Calculated properties

Formula, Symmetry, Case, Theory, Remark, Result
Ca4Al6WO16, I-43m, -, HSEsol, -, C33 117 GPa; C44 57.1 GPa; C66 57.1 GPa
Mn-Rh-Pt compound MnRhPt₆, "P4/mmm, no. 123", -, DFT-r2SCAN, -, plasma frequency 4.61 eV; √⟨v_F²⟩ 3.07 ×10⁵ m/s; ρ0λ product 7.89 ×10⁻¹⁶ Ω m²; minimum plasma frequency 4.05 eV; largest principal plasma frequency 4.87 eV; resistivity–mean free path product along the best axis 7.23 ×10⁻¹⁶ Ω m²
Pt-Rh-Al compound PtRh₂Al₄, "Cmmm, no. 65", -, mBEEF, -, heat of formation -1.1 eV per atom
Zr-Fe-Ir compound ZrFeIr, "Imma, no. 74", -, DFT-r2SCAN, "metallic, and in good metals electrons carry most of the heat", "bulk modulus divided by modulus of rigidity 2.18; longitudinal speed of sound 5.19 km s⁻¹; transverse speed of sound 2.77 km s⁻¹; Debye velocity 3.09 km s⁻¹; Debye temperature 367 K; κL,min 0.95 W/m-K"
Te4O9, R-3, -, r2SCAN+rVV10, -, elastic constant C15 11.6 GPa
RuO3, P6322, -, DFT-r2SCAN, -, bulk modulus 176 GPa
Cu3VSSe3, R3m, -, HSE12s, -, electron effective mass 2.23 mₑ
chromium sulfide chloride, -, "isolated sheet, two layers, parallel, Cl over Cr", LDA (VWN), -, net magnetization 1.0 μ_B/atom